First-principles data

Au8Zn3Ga2 in Cmmm by r2SCAN meta-GGA -> energy above hull (E_hull) 52 meV/atom, cohesive energy 3.02 eV atom⁻¹, DOS at EF 0.28 per eV per atom, γ_band 8.5 mJ/(mol K²), density 13.7 g cm⁻³, formation energy per atom including spin-orbit coupling -0.141 eV atom⁻¹
YMg6Hf in Cmmm by r2SCAN meta-GGA -> energy above hull (E_hull) 94 meV/atom, cohesive energy 2.55 eV atom⁻¹, DOS at EF 0.43 per eV per atom, γ_band 8.00 mJ/(mol K²), density 3.68 g cm⁻³, formation energy per atom including spin-orbit coupling 0.041 eV atom⁻¹
CaPa2F11 in Ibam by r2SCAN meta-GGA -> energy above hull (E_hull) 36 meV/atom, cohesive energy 5.87 eV atom⁻¹, DOS at EF 0.57 per eV per atom, γ_band 18.6 mJ/(mol K²), density 4.88 g cm⁻³, formation energy per atom including spin-orbit coupling -4.130 eV atom⁻¹
Ca3GeN in Pm-3m by r2SCAN meta-GGA -> energy above hull (E_hull) 0.0 meV/atom, cohesive energy 3.85 eV atom⁻¹, DOS at EF 0.59 per eV per atom, γ_band 6.90 mJ/(mol K²), density 3.12 g cm⁻³
Mg3Pt5 in Cmmm by r2SCAN meta-GGA -> energy above hull (E_hull) 1 meV/atom, cohesive energy 4.96 eV atom⁻¹, DOS at EF 0.49 per eV per atom, γ_band 9.28 mJ/(mol K²), density 14.19 g cm⁻³, formation energy per atom including spin-orbit coupling -0.733 eV atom⁻¹
Pd4Ge in P-1 by r2SCAN meta-GGA -> energy above hull (E_hull) 26 meV/atom, cohesive energy 4.39 eV atom⁻¹, DOS at EF 0.47 per eV per atom, γ_band 5.60 mJ/(mol K²), density 11.08 g cm⁻³
Ca3GaO in Pm-3m by r2SCAN meta-GGA -> energy above hull (E_hull) 14 meV/atom, cohesive energy 3.90 eV atom⁻¹, DOS at EF 0.31 per eV per atom, γ_band 3.65 mJ/(mol K²), density 3.15 g cm⁻³
NbMnAl2 in P4/mmm by r2SCAN meta-GGA -> energy above hull (E_hull) 32 meV/atom, cohesive energy 4.54 eV atom⁻¹, DOS at EF 0.44 per eV per atom, γ_band 4.16 mJ/(mol K²), density 5.47 g cm⁻³
Cs5Ac2F12 in C2/m by r2SCAN meta-GGA -> energy above hull (E_hull) 76 meV/atom, cohesive energy 4.50 eV atom⁻¹, DOS at EF 0.64 per eV per atom, γ_band 28.7 mJ/(mol K²), density 4.76 g cm⁻³, formation energy per atom including spin-orbit coupling -3.396 eV atom⁻¹
Y4GaC2S in P-6m2 by r2SCAN meta-GGA -> energy above hull (E_hull) 112 meV/atom, cohesive energy 5.66 eV atom⁻¹, DOS at EF 0.54 per eV per atom, γ_band 10.24 mJ/(mol K²), density 4.88 g cm⁻³
K3Cu2CoF9 in P4/mmm by r²SCAN+U -> energy above hull (E_hull) 18 meV/atom, DOS at EF 0.15 per eV per atom, γ_band 5.4 mJ/(mol K²), density 4.02 g cm⁻³
CeGd4N5 in I4/m by r2SCAN meta-GGA -> energy above hull (E_hull) 2 meV/atom, cohesive energy 6.17 eV atom⁻¹, DOS at EF 0.46 per eV per atom, γ_band 10.8 mJ/(mol K²), density 8.98 g cm⁻³
ZrV2Te6 in C2/m by r²SCAN+rVV10 -> energy above hull (E_hull) 90 meV/atom, cohesive energy 4.06 eV atom⁻¹, DOS at EF 0.51 per eV per atom, γ_band 10.80 mJ/(mol K²), density 6.42 g cm⁻³, formation energy per atom including spin-orbit coupling -0.627 eV atom⁻¹
Fe2CoRh9 in P4/mmm by r2SCAN meta-GGA -> energy above hull (E_hull) 25 meV/atom, cohesive energy 5.31 eV atom⁻¹, DOS at EF 0.82 per eV per atom, γ_band 23.2 mJ/(mol K²), density 11.32 g cm⁻³
YMn2B2 in I4/mmm by r2SCAN meta-GGA -> energy above hull (E_hull) 51 meV/atom, cohesive energy 4.98 eV atom⁻¹, DOS at EF 0.42 per eV per atom, γ_band 4.95 mJ/(mol K²), density 5.88 g cm⁻³
ScRhCuGa in F-43m by r2SCAN meta-GGA -> energy above hull (E_hull) 107 meV/atom, cohesive energy 4.67 eV atom⁻¹, DOS at EF 0.53 per eV per atom, γ_band 5.00 mJ/(mol K²), density 7.88 g cm⁻³
Y6AgAu5 in Cmmm by r2SCAN meta-GGA -> energy above hull (E_hull) 28 meV/atom, cohesive energy 4.55 eV atom⁻¹, DOS at EF 0.56 per eV per atom, γ_band 16.0 mJ/(mol K²), density 9.72 g cm⁻³, formation energy per atom including spin-orbit coupling -0.851 eV atom⁻¹
SrPd5Ga2 in Immm by r2SCAN meta-GGA -> energy above hull (E_hull) 23 meV/atom, cohesive energy 4.16 eV atom⁻¹, DOS at EF 0.28 per eV per atom, γ_band 5.28 mJ/(mol K²), density 8.82 g cm⁻³
Ta2Pd3Pt4 in C2/m by r2SCAN meta-GGA -> energy above hull (E_hull) 34 meV/atom, cohesive energy 6.28 eV atom⁻¹, DOS at EF 0.50 per eV per atom, γ_band 10.62 mJ/(mol K²), density 17.53 g cm⁻³, formation energy per atom including spin-orbit coupling -0.616 eV atom⁻¹
CoRuP2 in P21/m by r2SCAN meta-GGA -> energy above hull (E_hull) 32 meV/atom, cohesive energy 5.00 eV atom⁻¹, DOS at EF 0.24 per eV per atom, γ_band 2.28 mJ/(mol K²), density 7.35 g cm⁻³
LaFe4B4 in P42/n by r2SCAN meta-GGA -> energy above hull (E_hull) 69 meV/atom, cohesive energy 5.54 eV atom⁻¹, DOS at EF 0.47 per eV per atom, γ_band 9.99 mJ/(mol K²), density 6.75 g cm⁻³
BaYPdTe3 in Cmcm by r²SCAN+rVV10 -> energy above hull (E_hull) 57 meV/atom, cohesive energy 4.55 eV atom⁻¹, DOS at EF 0.53 per eV per atom, γ_band 7.50 mJ/(mol K²), density 6.46 g cm⁻³, formation energy per atom including spin-orbit coupling -1.456 eV atom⁻¹
LaIn2SnTe4 in P2/m by r²SCAN+rVV10 -> energy above hull (E_hull) 114 meV/atom, cohesive energy 3.61 eV atom⁻¹, DOS at EF 0.51 per eV per atom, γ_band 9.68 mJ/(mol K²), density 6.22 g cm⁻³, formation energy per atom including spin-orbit coupling -0.723 eV atom⁻¹
Sc6C2O in C2/m by r2SCAN meta-GGA -> energy above hull (E_hull) 29 meV/atom, cohesive energy 5.81 eV atom⁻¹, DOS at EF 0.55 per eV per atom, γ_band 11.61 mJ/(mol K²), density 3.41 g cm⁻³